{"formula": "A15 AuZr3", "xc": "r2SCAN meta-GGA", "G [GPa]": 55.6, "Young modulus [GPa]": 145, "ν": 0.31, "theoretical density [g/cc]": 9.35, "bulk modulus [GPa]": 124, "elastic anisotropy (universal index)": 0.49}
{"formula": "Bi2Mg2Sr", "sg": "No. 164", "xc": "r2SCAN meta-GGA", "V/N [Å^3/atom]": 32.0}
{"formula": "ordered Mg2.5Zn0.5In", "sg": "No. 194", "xc": "r2SCAN meta-GGA", "intraband plasma frequency [eV]": 4.81, "root-mean-square Fermi velocity [×10⁵ m/s]": 8.32, "ρ0λ product [×10⁻¹⁶ Ω m²]": 18.4, "smallest principal plasma frequency [eV]": 3.99, "ωp,max [eV]": 5.17, "product of resistivity and electron mean free path along the most favourable axis [×10⁻¹⁶ Ω m²]": 15.5}
{"formula": "NPtVZr2", "sg": "No. 123", "xc": "r2SCAN meta-GGA", "L*": 77, "a* coordinate in CIELAB color space": -2, "yellowness (b*)": 1, "C* (CIELAB color)": 2}
{"formula": "FrNpS2", "sg": "No. 194", "xc": "r2SCAN+rVV10", "V/N [Å^3/atom]": 31.1}
{"formula": "HgSr", "sg": "No. 221", "xc": "r2SCAN meta-GGA", "second-order elastic constant C11 [GPa]": 52.3, "second-order elastic constant C12 [GPa]": 23.0, "second-order elastic constant C44 [GPa]": 20.0}
{"formula": "CoAl(110)/zinc blende-structured SiC(110) stack", "xc": "r2SCAN+rVV10", "remark": "this method failed its lab check", "work of interfacial separation per unit area [J m⁻²]": 3.32, "work of adhesion (capped at twice the metal surface energy) [J m⁻²]": 3.32, "contact angle [deg]": 76}
{"formula": "CSnTiZr", "sg": "No. 186", "xc": "r2SCAN meta-GGA", "R at λ = 450 nm [%]": 49, "R at λ = 550 nm [%]": 47, "R at λ = 633 nm [%]": 48, "R at λ = 650 nm [%]": 48}